Computed values

Within DFT (r2SCAN), Bi₄Sr₃BaO₁₂ (space group P1, No. 1) is found to have an average QTAIM atomic volume of Ba of 23.3 Å3, an average QTAIM atomic volume of Sr of 17.2 Å3, an average QTAIM atomic volume of Bi of 14.9 Å3 and an average QTAIM atomic volume of O of 15.1 Å3.
Within DFT (PBE), Ni₂Ti₄O (space group Fd3̄m, No. 227) is found to have a C33 of 271 GPa, a C44 of 71.7 GPa and a C66 of 71.7 GPa.
Mg₂Ca₂As₂O (space group I4/mmm, No. 139) was studied in DFT (r2SCAN), where its stiffness coefficient c11 equals 146 GPa, its stiffness coefficient c12 equals 47.8 GPa, its stiffness coefficient c13 equals 29.2 GPa, its stiffness coefficient c33 equals 139 GPa, its stiffness coefficient c44 equals 46.4 GPa and its stiffness coefficient c66 equals 77.9 GPa.
KNi(N2HS2)(CN)2 (space group P21/c) was studied in r2SCAN+rVV10, where its energy spacing of the two uppermost valence bands equals 0.00 eV.
Y3UO7 (space group Cmcm) was studied in r2SCAN+U shifted to the HSE06 gap, where its photon energy hν at the 1 per micron onset of direct absorption equals 3.88 eV, its calculated blueshift of the absorption onset from the bandgap equals 0.35 eV, its photon energy hν at the 10 per micron onset of direct absorption equals 5.41 eV, its direct optical absorption coefficient α at λ = 589 nm equals 0.00 per μm and its maximum theoretical PV efficiency for a 0.5-micrometer-thick absorber (direct absorption only) equals 0.3 %.
GaV₂C MAX phase was studied in DFT (r2SCAN), where its 300 K resistivity of 8-nm-wide square nanowires from r2SCAN, corrected for spin-orbit interaction where applicable equals 26.8 uOhm cm, its electron Drude lifetime τ_D at room temperature from r2SCAN, with spin–orbit correction if any equals 14.0 fs, its Ziman resistivity ρ_e-ph at T = 77 K (r²SCAN plus SOC correction, if any) equals 1.72 uOhm cm, its r²SCAN intraband plasma frequency with spin-orbit coupling correction, if any equals 4.00 eV, its phonon-limited (1/ρ)(dρ/dT) at room temperature equals 0.437 % per K and its resistivity along the most resistive direction divided by that along the least resistive (r²SCAN, any spin-orbit correction included) equals 2.46.
Fm-3m CaF2(110) on Pnma YScO3(100) was studied in r2SCAN+rVV10, where its work of separation equals 1.25 J m⁻², its minimum atom–atom distance between film and substrate equals 2.24 angstrom and its interface dipole Δ equals -1.47 eV.
C₁₄H₁₄CuN₄O₆ (space group P1̄, No. 2) was studied in r2SCAN+rVV10 shifted to the HSE06 gap, where its photon energy hν at the 1 per micron onset of direct absorption equals 3.06 eV, its calculated blueshift of the absorption onset from the bandgap equals 0.42 eV, its photon energy hν at the 10 per micron onset of direct absorption equals 3.94 eV, its direct optical absorption coefficient α at λ = 589 nm equals 0.00 per μm and its maximum theoretical PV efficiency for a 0.5-micrometer-thick absorber (direct absorption only) equals 3.0 %.
Zr2CoGa3 (space group P63/mmc) was studied in DFT (r2SCAN), where its 400–700 nm absorption cross section per volume of a sphere in water in the small-particle limit equals 12 μm²/μm³ and its 700–1350 nm absorption cross section per volume of a sphere in water in the small-particle limit equals 5.0 μm²/μm³.
Within HSE12s, Zn₃LiRbO₄ (space group Cm, No. 8) is found to have a calculated electronic band gap of 3.8 eV.
Zn₅Ni₅Ca₂ (space group Pmmm, No. 47) was studied in DFT (r2SCAN), where its 400–700 nm absorption cross section per volume of a sphere in water in the small-particle limit equals 22 μm²/μm³ and its 700–1350 nm absorption cross section per volume of a sphere in water in the small-particle limit equals 4.5 μm²/μm³.
Within r2SCAN+D3(BJ)-ATM, VSnO4 (space group I41md) is found to have a volume per atom of 11 Å³/atom.